Zr3Ge0.25As0.75 (space group P42/n), random alloy by r2SCAN → energy of formation -0.8 eV per atom